Simulation summary

[GGA-PBEsol] O4 Si1 Sn1 (space group Cmmm): static k value = 13
[Boltzmann equation in r2SCAN+U] Al1 B2 Fe1 O6 (space group R-3), temperature: 300, grain: 20: mean fractional linewidth ⟨Γ/ω⟩ at room temperature from the r2SCAN+U phonon Boltzmann equation = 0.80 %, off-diagonal share of the phonon thermal conductivity at room temperature in an r2SCAN+U BTE calculation = 1.00 %
[r2SCAN with HSE06 band edges] PtAl2 on CdSe(0001) (remark: this method failed its lab check): n-type SBH = 0.21 eV, p-type SBH = 1.21 eV
[r2SCAN+rVV10] LaCd(100) [Pm-3m] on top of ScPdSb(100) [F-43m], coincidence cell 2: shortest nearest-neighbor distance across the interface = 2.82 Å, dipole potential step across the interface = -1.02 eV
[r²SCAN] Pt4 Ti3 Zn2 (space group C2/m): 450 nm reflectance = 45 %, 550 nm reflectance = 48 %, 633 nm reflectance = 53 %, 650 nm reflectance = 54 %
[r2SCAN+rVV10] Po3 Sc2 (space group C2/m): DOS at E_F with SOC = 0.17 per eV per atom
[PET-OMat-S (machine-learned potential)] Co1 Ga1 Mo1 Rh1 (space group P4/nmm), superlattice with 1/1 periodicity: cell volume per atom = 14 Å³/atom
[r²SCAN] Pr2(HPO3)3·H2O (space group P2_1/c), self-trapped hole (STH): trapping energy = 0.99 eV, E_t − E_v = 3.22 eV, distortion energy E_dist = 2.23 eV, activation energy for hopping = 0.91 eV
[r2SCAN+U] Co1 Ni1 O3 (space group P-1): incompressibility = 207 GPa
[r²SCAN] ZrSi2 (space group Cmcm), at 300 K: phonon frequency below which 50% of the heat is carried = 123 cm⁻¹, phonon frequency below which 90% of the heat is carried = 241 cm⁻¹
[r²SCAN] Cd5 Mg2 S1 Te6 (space group Cm), -1% uniaxial deformation along [010]: d_max from Cd to its first coordination shell = 2.849 Å, mean ε_trans = 0.336 %
[r²SCAN] In5 Rh4 Ru1 (space group P4/mmm): unscreened Drude plasma frequency ħω_p = 4.11 eV, minimum principal-axis bare plasma energy ħω_p,min = 3.87 eV, first (lowest) plasmon energy = 12.86 eV, solar absorptance of an opaque sample = 46 %, daylight transmission at 10 nm thickness = 30 %, width of the hyperbolic frequency range = 0.00 eV
[optB88-vdW] Zr3TaTe8 (space group R-3m): mean density of states in a window of roughly ±0.4 eV centred on E_F = 0.435 states/eV per atom
[HSE] In2 La1 O6 Sc1 (space group R-3), +1.6% uniaxial deformation along [11-20], cell otherwise fixed: calculated minimum vertical band gap = 4.438 eV
[HSE06 with spin–orbit coupling] Ge1 Te1 (space group Pnma), electron transport: Seebeck coefficient S at T = 900 K and doping concentration 1e+18 cm⁻³ = -128 μV/K, Seebeck coefficient S at T = 900 K and doping concentration 1e+19 cm⁻³ = -316 μV/K, Seebeck coefficient S at T = 900 K and doping concentration 1e+20 cm⁻³ = -194 μV/K, Seebeck coefficient S at T = 900 K and doping concentration 1e+21 cm⁻³ = -83 μV/K
[r2SCAN with spin–orbit coupling] Mg2 O6 Sb1 Sc1 (space group R3), holes: Seebeck coefficient S at T = 900 K and doping concentration 1e+18 cm⁻³ = 913 μV/K, Seebeck coefficient S at T = 900 K and doping concentration 1e+19 cm⁻³ = 714 μV/K, Seebeck coefficient S at T = 900 K and doping concentration 1e+20 cm⁻³ = 516 μV/K, Seebeck coefficient S at T = 900 K and doping concentration 1e+21 cm⁻³ = 318 μV/K
[r²SCAN] Li1 Pt1 Zr1 (space group Cmcm): ħω_p = 3.62 eV, Fermi velocity v_F (rms) = 3.94 ×10⁵ m/s, product of electrical resistivity ρ and carrier mean free path λ = 16.5 ×10⁻¹⁶ Ω m², smallest intraband plasma frequency = 3.21 eV, Drude plasma energy (maximum over directions) = 3.87 eV, electrical resistivity times electron mean free path (ρ·λ) for transport along the best axis = 14.0 ×10⁻¹⁶ Ω m²
[r²SCAN] Ca1 Ge1 La2 N1 (space group P4/mmm): enthalpy of formation = -1.0 eV/atom
[HSE06 under pressure (with PBEsol's cells and pressures)] C3 Lu1 Sc3 (space group R3c): dE_g/d ln V of the lowest direct gap (HSE06) = 3.92 eV
[MACE-MPA-0 (machine-learned potential)] Ge1 V5 (space group Cmmm): lowest zone-centre optic mode frequency (negative when imaginary) = 118.8 cm⁻¹
[HSE] TbVO4 (space group I41/amd), electrons: peak relaxation-time-normalized power factor at room temperature = 4.3 ×10¹⁰ W/(m K² s), peak relaxation-time-normalized power factor at 600 K = 12 ×10¹⁰ W/(m K² s), peak relaxation-time-normalized power factor at 900 K = 20 ×10¹⁰ W/(m K² s)
[r2SCAN with HSE06 band edges] Ag1 Al1 Ge2 O6 (space group C2/c), manganese atom occupying an aluminum lattice site (Mn_Al) (remark: further charges may be stable): zero-phonon line energy E_ZPL for capture of a hole by the defect with charge -1 = 1.97 eV
[r²SCAN] Co1 Ru3 Y2 (space group R-3m), (01-12) facet, outermost layer a half-occupied layer of CoRu, subsurface Y: surface energy per unit area = 1.9 J/m2
[r²SCAN] Ag1 Au2 Sn1 (space group P4/mmm): mean density of states in a window of roughly ±0.2 eV centred on E_F = 0.269 states/eV per atom, mean Fermi speed = 10.41 10⁵ m/s
[r²SCAN] Ca1 In7 Pt2 (space group I4/mmm): modulus of elasticity in shear = 26.4 GPa, Young's modulus of elasticity = 69.9 GPa, Poisson's ratio ν = 0.32, ρ = 8.64 g/cm^3, bulk modulus B = 65.3 GPa, elastic anisotropy (universal index) = 0.11
[r²SCAN] Ti4Ni2As3 (space group Amm2): ρλ product along the least favorable axis = 43.4 ×10⁻¹⁶ Ω m²
[HSE] O1 Zn1 (space group P6_3mc), (10-10) facet, outermost layer Zn2O2, subsurface Zn3O3, from the bulk band edges: surface EA = 4.5 eV; vs lab value: O1 Zn1 (wurtzite, P63mc): surface electron affinity 4.35 eV
[r²SCAN] Na1 Nb1 S1 Se1 (space group P6_3mc), temperature: 300 K: force from third-order IFCs as % of that from second-order IFCs at classical thermal displacements = 15, percentage of the inverse lifetime of heat-carrying phonons due to four-phonon collisions = 6, Wigner coherence term as a percentage of total κ_L = 1
[r²SCAN] Pd4 Pt1 Sb3 Sr2 (space group P-4m2): ħω_p = 4.36 eV, Fermi velocity v_F (rms) = 5.57 ×10⁵ m/s, product of electrical resistivity ρ and carrier mean free path λ = 14.9 ×10⁻¹⁶ Ω m², smallest intraband plasma frequency = 2.87 eV, Drude plasma energy (maximum over directions) = 4.94 eV, electrical resistivity times electron mean free path (ρ·λ) for transport along the best axis = 11.7 ×10⁻¹⁶ Ω m²
[r²SCAN] Co1 Pt4 (space group I4/mmm), (001) facet, outermost layer Pt, subsurface Pt and Co: shift of the outer Pt atoms toward the vacuum, relative to the slab midplane = -0.06 Å
[r²SCAN] Hf1 Pt1 Zr1 (space group P4/mmm) (remark: metallic, and in good metals electrons carry most of the heat): bulk modulus divided by modulus of rigidity = 2.41, speed of sound (longitudinal) = 4.26 km/s, speed of sound (transverse waves) = 2.20 km/s, average speed of sound = 2.46 km/s, Debye temperature θ_D = 272 K, minimum lattice thermal conductivity = 0.66 W/(m K)
[r²SCAN] Mo5 Nb6 Ti1 (space group Cmmm): ρλ product along the least favorable axis = 11.9 ×10⁻¹⁶ Ω m²